Simulation summary

According to GGA-PBEsol, Zn2In3AlO8 (space group R-3m) has an ε(0) of 11.7. At the r²SCAN level, Li2O (space group Fm-3m) shows a theoretical smallest valence-to-conduction band gap at the same k-point of 6.355 eV. At the r2SCAN+rVV10 with HSE06 band edges level, BaTe(100) on Ga7Te10(01-12) shows a VBO (BaTe − Ga7Te10) of -0.358 eV and a CBO (BaTe − Ga7Te10) of 0.198 eV. According to r²SCAN, PrP3O9·3H2O (space group P-6) has a NLO coefficient d_powder of 0.17 pm/V, a d_max for E(2ω) ∥ E(ω) of 0.25 pm/V and a Miller's rule coefficient Δ of 0.050 pm/V. According to r2SCAN+U, RbCrF6 (space group R-3) has a mass density of 3.49 g/cm^3. At the PBEsol+DMFT level, SnV2S5Te (space group P3m1) shows a highest long-lived on-site d-electron moment in the paramagnetic (PM) phase of 0.666 Bohr magnetons, a maximum instantaneous local moment of a d shell of 1.911 Bohr magnetons and a mass enhancement factor of 1.624. At the r²SCAN level, Sc2ZnIn (space group Fm-3m) shows a volume per atom of 20.5 Å^3/atom. At the HSE06 level, the (001) surface of V10Mo (space group C2/m) (5.6 Å film) shows a theoretical bandgap energy of 0.00 eV. At the r²SCAN level, La2NiScSe5 (space group Cmc21) shows a volume per atom of 23.7 Å^3/atom. According to GW (G0W0@r2SCAN), Na4SnO4 (space group P-1) has a theoretical E_g (direct) of 4.90 eV, a VBM quasiparticle weight Z of 0.75, a QP weight at the CBM of 0.84, a theoretical E_gap with SO coupling of 4.90 eV and a theoretical direct band gap with SOC of 4.90 eV. At the r²SCAN level, CoRuZnGe (space group F-43m) shows an interband ε_2 at 0.5 eV of 35, an interband ε_2 at 0.75 eV of 26, an interband ε_2 at 1 eV of 24, an interband ε_2 at 1.25 eV of 27, an interband ε_2 at 1.5 eV of 32 and an interband ε_2 at 2 eV of 18. According to r²SCAN, La2Au3Ga2 (space group Cmcm) has a 5d orbital population per La atom (occupied states) of 2.2, an occupied La 5d band centre relative to E_F of -2.74 eV, a 4f orbital population per La atom (occupied states) of 0.2, an occupied La 4f band centre relative to E_F of -2.26 eV, a 5d orbital population per Au atom (occupied states) of 9.5 and an occupied Au 5d band centre relative to E_F of -5.19 eV. According to r²SCAN, TiVMnFe (space group F-43m) has a ratio of absorption cross-section to particle volume for a small sphere suspended in water at wavelengths of 400 to 700 nm of 14 μm²/μm³ and a ratio of absorption cross-section to particle volume for a small sphere suspended in water at wavelengths of 700 to 1350 nm of 5.6 μm²/μm³. According to r2SCAN+rVV10, C3H3KO3 (space group P21/c) has a bulk/shear modulus ratio of 2.68, a P-wave velocity V_P of 3.80 km s⁻¹, a transverse elastic wave velocity v_t of 1.90 km s⁻¹, a mean sound velocity v_m of 2.13 km s⁻¹, a Debye temperature (Θ_D) of 276 K and a minimum lattice thermal conductivity of 0.80 W/(m K). At the r²SCAN level, LiTb2CuO2Se2 (space group P-4m2) shows a formation energy per atom of -2.45 eV atom⁻¹. According to r2SCANh, SrHN (space group I4mm) has a theoretical bandgap energy of 2.97 eV. According to r²SCAN, AgCuAl2O4 (space group P-6m2) (at T = 300 K) has an ω at 50% κ_ph accumulation of 144 cm-1 and an ω at 90% κ_ph accumulation of 401 cm-1. At the r²SCAN level, HfTi3Sb2 (space group I4mm) shows a N(E_F) with SOC of 0.67 per eV per atom. According to evGW0@r2SCAN, Na3In3SeS5 (space group P31m) (pressure: 2 GPa) has a theoretical bandgap energy of 3.30 eV. According to r2SCAN+rVV10, C16H14N2O4Zn (space group P-1) has a shear modulus of elasticity of 5.2 GPa, an elastic modulus (E) of 14.5 GPa, a Poisson's ratio (μ) of 0.40, a mass density of 1.60 g/cm^3, a hydrostatic bulk modulus of 20.7 GPa and an elastic anisotropy index Aᵁ of 3.3. At the WC level, BaSr3Ca4Sn4 (space group Pm) shows a theoretical bandgap energy of 0.30 eV. At the r2SCAN+rVV10 level, CoAuTe4 (space group C2/m) shows a formation energy per atom of -0.11 eV atom⁻¹. At the OFR2 level, Ta2WTiC4 (space group Cmmm) shows a DOS near E_F (about ±0.2 eV) of 0.311 states/eV per atom. At the r²SCAN level, the 121Sb Mössbauer spectrum of Sr2Pt4In3Sb (space group P-4m2) shows a Sb IS vs. InSb of 1.17 mm/s, an eQV_zz(Sb) of 4.25 mm/s, a V_zz(Sb) of -9.69 ×10²¹ V/m² and a Sb-site field-gradient asymmetry parameter of 0.00. At the r²SCAN level, BiNiSe (space group P2_13) shows a reflectivity (450 nm) of 56 %, a reflectivity (550 nm) of 52 %, a reflectivity (633 nm) of 51 % and a reflectivity (650 nm) of 51 %. At the r2SCAN+rVV10 level, C8H20Cl4MoO2 (space group P2_1/c) shows an absolute difference between majority- and minority-spin VBM energies of 1.33 eV and an energy of the other spin channel's band edge above the conduction band minimum of 0.88 eV. At the r²SCAN level, V2FeNiGe2 (space group P-4m2) shows a bulk elastic modulus of 187 GPa. According to GGA-PBEsol, Na2LaBiS4 (space group P2/m) has an orientationally averaged electronic relative permittivity ε_r,∞ of 6.680 and a long-wavelength index of refraction (isotropic average) of 2.584. At the HSE06 level, the (110) surface of BaCaGa4O8 (space group Imm2) (ending in O over GaO, from the bulk band edges) shows a surface IP of 8.01 eV. According to r²SCAN, ZrAsSe (space group Immm) has a 4d orbital population per Zr atom (occupied states) of 2.9, a 4s orbital population per As atom (occupied states) of 1.6, an occupied As 4s band centre relative to E_F of -10.71 eV, a 4p orbital population per As atom (occupied states) of 3.5, an occupied As 4p band centre relative to E_F of -2.79 eV and a 4p orbital population per Se atom (occupied states) of 4.5. At the r²SCAN level, FeGeO (space group Amm2) shows a V_zz(Fe) of 6.58 ×10²¹ V/m², a Fe-site field-gradient asymmetry parameter of 0.48, a V_zz(O) of 3.02 ×10²¹ V/m², an O-site field-gradient asymmetry parameter of 0.30, a magnitude of the O quadrupole coupling constant of 1.87 MHz and an O NQR frequency ν_NQR (highest line) of 0.552 MHz. At the HSE06 level, Rb2TlVI6 (space group R-3) shows a theoretical E_g (direct) of 1.76 eV and a theoretical E_gap with SO coupling of 1.64 eV.